{"formula": "MgSiSr", "sg": "P4/nmm, #129", "xc": "r2SCAN", "unit-cell volume [Å³]": 155.0, "number of atoms in the cell": 6}
{"formula": "AsBeK2PRb2", "sg": "R3m, #160", "xc": "TM", "unit-cell volume (hexagonal axes) [Å³]": 721.6, "number of atoms in the cell": 21}
{"formula": "MgCdGe2O6", "sg": "R3", "xc": "SevenNet-l3i5+D3(BJ) (machine-learned potential)", "conventional cell volume (hexagonal axes, 30 atoms) [Å³]": 320.9}
{"formula": "tantalum ditelluride (TaTe2)", "sg": "P6_3/mmc, #194", "xc": "optB88-vdW", "unit cell volume (Z = 2) [Å³]": 171.2}
{"formula": "NdIr3B2", "sg": "P6/mmm", "xc": "PBEsol", "cell volume V [Å³]": 80.94, "number of atoms in the cell": 6}
{"formula": "AsRh4Sb3Ti4", "sg": "P-43m, #215", "xc": "PBEsol", "unit cell volume (12 atoms) [Å³]": 217.0}
{"formula": "Ag8As7MnSe16", "sg": "P-1, #2", "xc": "r2SCANh", "unit cell volume (32 atoms) [Å³]": 736.6}
{"formula": "BaSrHf2O6", "sg": "R3m", "xc": "LDA", "volume of the conventional unit cell (hexagonal axes) [Å³]": 410.5, "number of formula units Z": 3}
{"formula": "Ba3Nb2O9Sn", "sg": "P-3m1, #164", "xc": "PBEsol", "unit-cell volume (15 atoms) [Å³]": 229.1}
{"formula": "In2S2ScTe2", "sg": "Cm, #8", "xc": "PET-OMat-S (machine-learned potential)", "unit cell volume [Å³]": 396.4, "number of formula units Z": 2}
{"formula": "Pt2B", "sg": "Pnnm", "xc": "r2SCAN", "unit cell volume (6 atoms) [Å³]": 78.53}
{"formula": "L10 PdZn", "sg": "P4/mmm, #123", "xc": "r2SCAN", "cell volume V [Å³]": 27.84, "number of atoms in the cell": 2}
{"formula": "B7BeCa2Re8", "sg": "P1, #1", "xc": "PBEsol", "volume of the conventional unit cell (Z = 1) [Å³]": 229.7, "volume per atom [Å³]": 12.76}
{"formula": "Sb2Se6Sn3", "sg": "P-31m, #162", "xc": "MACE-MPA-0 (machine-learned potential)", "unit cell volume (Z = 1) [Å³]": 323.9}
{"formula": "β-NaFeO2-type zinc germanium nitride", "xc": "PBE0", "volume of the conventional unit cell (16 atoms) [Å³]": 181.8}
{"formula": "RuScSi", "sg": "Pnma, #62", "xc": "r2SCAN", "volume of the unit cell (12 atoms) [Å³]": 191.4}